Task: estimate the r²SCAN with HSE06 band edges result for Cl_{O} in Mg2Ti3O8 (P6_3mc, no. 186) (on the 6c site with fractional coordinates (0.16, 0.84, 0.27)) (remark: further charges may be stable).
Answer: no-phonon line energy for hole trapping by the defect in charge state 0 3.59 eV, Franck–Condon relaxation energy on hole trapping by the 0 charge state 0.73 eV, average phonon energy for hole capture in charge state 0 75 meV, lower limit on the Huang–Rhys factor for hole capture by a center of charge 0 9.7, classical NMP hole-capture barrier (initial charge state 0) 2.79 eV and peak photon energy emitted if hole capture by the 0 charge state is radiative 2.86 eV

Task: estimate the r²SCAN+U result for O'3-NaNiO2.
Answer: effective mass of holes at 2° to the a-axis 1.2 m0, mh* (∥ b) 2.5 m0 and m* of holes at 2° from the normal to (001) 13 m0

Task: estimate the r²SCAN+rVV10 result for Tl3Bi3TiS8 (R-3m).
Answer: Tl 6s electron count per atom (filled states) 1.9, occupied Tl 6s band center relative to the valence band maximum -4.35 eV, Tl 6p electron count per atom (filled states) 0.9, Bi 6s electron count per atom (filled states) 1.9, occupied Bi 6s band center relative to the valence band maximum -10.06 eV and Bi 6p electron count per atom (filled states) 2.2

Q: What does HISS give for neutral V_{Sc} in YScPd2 (Fm-3m, no. 225) (cell size N_atoms = 32)?
A: The density of states within about 0.4 eV of the Fermi energy is 0.489 states/eV per atom.

Q: What does r²SCAN+rVV10 give for P-4m2 AlInAs2(112) [zincblende (110)] on P63/mmc BaAgSb(11-20)?
A: The W_sep is 0.740 J/m², the shortest interatomic distance across the interface is 2.59 angstrom and the interface dipole barrier is 1.14 eV.

Q: What does DFT (r2SCAN) give for NaTlS2 (R-3m, no. 166) (at T = 300 K)?
A: The frequency below which phonons contribute 50% of κL in 100 nm grains is 63 1/cm and the frequency below which phonons contribute 90% of κL in 100 nm grains is 166 1/cm.

Task: estimate the DFT (r2SCAN) result for Hf interstitial migration in zinc-blende GaP (neutral charge state, unpaired electrons: 2).
Answer: migration energy Em for 3D transport 1.22 eV

Task: estimate the r²SCAN+rVV10 result for NH4Sn(HPO4)F (Pnma, no. 62).
Answer: F 2p electron count per atom (filled states) 5.6 and occupied F 2p band center relative to the valence band maximum -3.96 eV

Q: What does r²SCAN+rVV10 with HSE06 band edges give for the cubic ScNiBi (110)/antifluorite potassium sulfide (110) interface?
A: The band offset VBM(ScNiBi) − VBM(K2S) is 3.37 eV and the band offset CBM(ScNiBi) − CBM(K2S) is 0.22 eV.

Task: estimate the DFT (r2SCAN) result for CaRhAs (I4_1md, no. 109).
Answer: Vzz at the As nucleus -4.16 ×10²¹ V/m², asymmetry parameter η of the As EFG tensor 0.93, magnitude of e²qQ/h at the As site 31.3 MHz and highest ν_NQR(As) 17.7 MHz

Task: estimate the HSE06 + spin-orbit coupling result for holes in wurtzite AlN (P63mc).
Answer: maximum power factor divided by relaxation time at 300 K 7.4 ×10¹⁰ W/(m K² s), maximum power factor divided by relaxation time at 600 K 25 ×10¹⁰ W/(m K² s) and maximum power factor divided by relaxation time at 900 K 54 ×10¹⁰ W/(m K² s)

Task: estimate the DFT (r2SCAN) result for GdPd2Cd (P6_3/mmc, no. 194).
Answer: mean net atomic charge of Gd from Bader analysis 1.63 e, mean net atomic charge of Pd from Bader analysis -0.88 e and mean net atomic charge of Cd from Bader analysis 0.13 e